DFT results

## F6Mn2Sn [P-31m]
r2SCAN+U results
bulk modulus: 66 GPa